Simulation summary

r²SCAN+rVV10 gives LaAg3(CN)6·3H2O (P63/mcm) a mean phonon frequency (Ag) of 96 cm-1, a mean phonon frequency (La) of 136 cm-1, a mean phonon frequency (C) of 634 cm-1, a mean phonon frequency (O) of 380 cm-1, a mean phonon frequency (N) of 528 cm-1 and a mean phonon frequency (H) of 1623 cm-1.

r2SCAN meta-GGA predicts that CuInZrSe3 (Cmcm) has a mean phonon frequency (Cu) of 126 cm-1, a mean phonon frequency (In) of 42 cm-1, a mean phonon frequency (Zr) of 136 cm-1 and a mean phonon frequency (Se) of 141 cm-1.

r²SCAN+U predicts that Tutton salt Cs2Mn(SO4)2·6H2O has a mean phonon frequency (Cs) of 57 cm-1, a mean phonon frequency (Mn) of 175 cm-1, a mean phonon frequency (H) of 1700 cm-1, a mean phonon frequency (S) of 670 cm-1 and a mean phonon frequency (O) of 441 cm-1.

r²SCAN+rVV10 gives FePd2O6 (P-31m) a mean phonon frequency (Fe) of 259 cm-1, a mean phonon frequency (Pd) of 258 cm-1 and a mean phonon frequency (O) of 461 cm-1.